{"formula": "IrFeNa₂O₆", "sg": "R3, #146", "xc": "r2SCAN+U", "remark": "the magnetic order is undecided", "maximum magnetic moment on an individual atom [μ_B]": 3.78, "saturation magnetisation μ_0M_s [T]": 0.29}
{"formula": "ZrSnBr₆", "sg": "C2/m, #12", "xc": "LDA", "volume [Å³/atom]": 30.5}
{"formula": "Sb₄Se₃S₃", "sg": "Pmc2₁, #26", "case": "Se-on-Sb antisite (SeSb), 2b (0.5, 0.21, 0.62)", "xc": "HSE", "(+1/−1) level relative to the valence band maximum [eV]": 0.79, "(+1/−1) level's depth below the conduction band minimum [eV]": 0.70}
{"formula": "ScB₄N₅", "sg": "I-4m2, #119", "case": "lattice parameters set to AlB₄N₅ values", "xc": "GGA-PBEsol", "remark": "without LO-TO splitting", "highest Γ-point phonon frequency [cm⁻¹]": 1185}
{"formula": "TaLaSr₂O₆", "sg": "C2/m, #12", "xc": "GGA-PBEsol", "lowest optical-branch frequency at the BZ center (negative for an imaginary mode) [cm⁻¹]": 31.37, "relative permittivity ε_r (electronic contribution, averaged over directions)": 4.493, "long-wavelength index of refraction (isotropic average)": 2.120}
{"formula": "UEuO₃", "sg": "Pnma, #62", "xc": "HSE", "calculated band-gap energy [eV]": 2.09}
{"formula": "Zr3IrAl3", "sg": "Cmcm", "case": "193Ir Mössbauer spectrum", "xc": "r²SCAN", "δ_IS (Ir, rel. to Ir metal) [mm/s]": 0.98}
{"formula": "TiAg₃La₂Ca₃F₁₈", "sg": "P1, #1", "xc": "PBE0", "density ρ [g/cm3]": 5.13, "formation energy with respect to competing phases [meV/atom]": 106}
{"formula": "CuNi₉Ta₂", "sg": "C2/m, #12", "xc": "r²SCAN", "imaginary part of the interband dielectric function averaged over 800–2500 nm": 49.8, "average C_abs/V of a small sphere in water (λ = 700–1350 nm) [μm² per μm³]": 4.5, "average C_abs/V of a small sphere in water (λ = 400–700 nm) [μm² per μm³]": 12.9}
{"formula": "InCdSbTe", "sg": "R3m, #160", "case": "N substituting for Te (NTe), under the most favorable growth conditions for the defect", "xc": "r2SCAN+rVV10 with HSE06 band edges", "defect formation energy ΔH_D,q (q = 0, E_F = E_V) [eV]": 2.79, "defect formation energy ΔH_D,q (q = -1, E_F = E_V) [eV]": 2.82}
{"formula": "magnesium selenate", "sg": "Cmcm, #63", "case": "F substituting for O (FO), Wyckoff site 8f, x = 0, y = 0.24, z = 0.04, chemical potentials fixed by the decomposition phases", "xc": "r2SCAN with HSE06 band edges", "ΔH_f (E_F = E_VBM + E_g/2) [eV]": 2.04}
{"formula": "lead titanate", "sg": "P2₁/m, #11", "case": "-3% isotropic strain within the (100) plane", "xc": "GGA-PBEsol", "low-frequency dielectric constant": 23.2, "experiment": "unstrained PbTiO3 (tetragonal perovskite, P4mm): static permittivity 200 (298 K)"}
{"formula": "TlRbSiS₃", "sg": "C2/m, #12", "xc": "r2SCAN+rVV10", "specific heat at constant volume at 298 K [J/(g K)]": 0.324}
{"formula": "Cs2HfBrCl5", "sg": "I4mm", "xc": "r2SCAN+rVV10", "n(Cs 5p) per atom summed over filled states": 6.0, "cesium 5p band centre (filled states only, valence band top at zero) [eV]": -6.11, "n(Hf 5d) per atom summed over filled states": 2.4, "n(Br 4p) per atom summed over filled states": 5.5, "bromine 4p band centre (filled states only, valence band top at zero) [eV]": -0.90, "n(Cl 3p) per atom summed over filled states": 5.5}
{"formula": "CrZnN₂", "sg": "I-42d, #122", "xc": "r²SCAN", "calculated band gap in the semiconducting spin channel [eV]": 1.96}
{"formula": "Co₃Lu₂Si₅", "sg": "C2/c, #15", "xc": "r²SCAN", "mean Bader atomic volume of lutetium [Å^3]": 13.3, "mean Bader atomic volume of cobalt [Å^3]": 13.9, "mean Bader atomic volume of silicon [Å^3]": 14.5}
{"formula": "Ag₃TlCl₂F₆", "sg": "C2/m, #12", "xc": "r²SCAN", "formation energy from the elements [eV per atom]": -1.30}
{"formula": "GaZnAg₂Sr", "sg": "Imm2, #44", "xc": "r²SCAN", "absolute value of the nuclear quadrupole coupling constant of zinc [MHz]": 5.56, "highest zero-field quadrupole resonance frequency of the Zn nuclei [MHz]": 1.65, "principal component of the electric field gradient at the gallium site [×10²¹ V/m²]": 2.90, "EFG asymmetry (Ga)": 0.86, "absolute value of the nuclear quadrupole coupling constant of gallium [MHz]": 12.0, "highest zero-field quadrupole resonance frequency of the Ga nuclei [MHz]": 6.69}
{"formula": "Ga₃Ba₄Si", "sg": "Amm2, #38", "case": "spin-orbit: if heavy", "xc": "phonons alone in r2SCAN, at 300 K", "ρ_ph(300 K) from r2SCAN with any SOC correction [μΩ·cm]": 314.08, "electron λ_mfp (300 K, r2SCAN, any SOC correction applied) [nm]": 1.4}
{"formula": "Al₅CoMn", "sg": "P4/mmm, #123", "xc": "r2SCAN + spin-orbit coupling", "magnetocrystalline anisotropy energy per unit volume [MJ/m³]": -0.13, "MAE [meV per magnetic atom]": -0.084, "magnetization due to electron spin [T]": 0.39}
{"formula": "Bi₄O₄Se₃", "sg": "Amm2, #38", "case": "p-type conduction", "xc": "r2SCAN + spin-orbit coupling", "remark": "The undoped crystal's own electrons and holes change the coefficient by 10 μV/K or more up to 10¹⁹ per cm³ at 600 K and up to 10¹⁹ at 900 K, and the second set's often at heavier doping and lower temperature too. Those values hang on the gap, and on giving electrons and holes the same relaxation time. r2SCAN usually makes a gap too narrow. HSE06 gives these bands a gap of 0.71 eV", "thermopower at 300 K for a doping level of 1e+18 cm⁻³ [uV/K]": 509, "thermopower at 300 K for a doping level of 1e+19 cm⁻³ [uV/K]": 312, "thermopower at 300 K for a doping level of 1e+20 cm⁻³ [uV/K]": 125, "thermopower at 300 K for a doping level of 1e+21 cm⁻³ [uV/K]": 12}
{"formula": "ReNb₃Se₈", "sg": "Cm, #8", "case": "2D sheet, layer count 2", "xc": "HSEsol", "remark": "doubtful: this k-mesh is coarse for a metal", "work function [eV]": 5.41}
{"formula": "IrSiTe(001)", "sg": "Pbca, #61", "xc": "RPBE", "remark": "on (001), next to Ir", "RPBE dissociative adsorption energy of H₂ (adjacent fragments) [eV]": -0.21}
{"formula": "TaRb₂OF₅", "sg": "I4mm, #107", "xc": "r2SCAN + spin-orbit coupling", "valence-band spin splitting [meV]": 33, "spin-orbit-induced spin splitting in the conduction band [meV]": 0.00}
{"formula": "CuYSb₂", "sg": "P4/nmm, #129", "xc": "PBEsol + spin-orbit coupling", "electron–phonon coupling constant λ": 0.33, "partial λ of the lowest three phonon branches relative to λ_tot [%]": 29, "SC transition temperature (Tc) [K]": 0.00, "T_c (anisotropic) [K]": 0.00, "γ (with electron-phonon mass enhancement) [mJ/(K² mol of formula units)]": 3.2, "density of states at the Fermi level for both spins [per eV per atom]": 0.26}
{"formula": "PbFCl-type BaHCl(001) with an orthorhombic CsCuO(110) overlayer, coincidence cell 2", "xc": "r2SCAN+rVV10", "work of interfacial separation [J/m²]": 0.140, "shortest nearest-neighbor distance across the interface [Å]": 3.47, "interface dipole potential step ΔV [eV]": -0.383}
{"formula": "GaSr₃Na₃P₄", "sg": "P6₃mc, #186", "xc": "r2SCAN and r2SCAN+rVV10", "high-frequency dielectric constant": 6.64, "lattice contribution to the permittivity ε_latt": 7.32, "n": 2.58, "Δn": 0.109, "reflectance R (hν < E_g)": 0.194, "clamped-ion polarisability [Å³ per formula unit]": 43.2}
{"formula": "C₆H₈O₂", "sg": "C2/c, #15", "xc": "r2SCAN+rVV10", "calculated band-gap energy [eV]": 2.76}
{"formula": "AlNb₂C MAX phase(10-10)", "sg": "P6₃/mmc, #194", "case": "Nb₂Al-terminated, with Nb₂Al beneath", "xc": "r²SCAN", "work function [eV]": 4.03}
{"formula": "In₂Al₅As₄Bi₃", "sg": "R3m, #160", "case": "+1.6% strain applied along the [1-100] axis", "xc": "HSE", "elastic strain energy [meV/atom]": 1.684, "σ (uniaxial, tension positive) [GPa]": 1.297}
{"formula": "Sn₂CoPd₉", "sg": "P4/mmm, #123", "xc": "SevenNet-0 (machine-learned potential)", "formation energy from the elements [eV per atom]": -0.31}
{"formula": "ScY₃O₆", "sg": "R-3, #148", "xc": "PBE0", "volume [Å³/atom]": 14.0}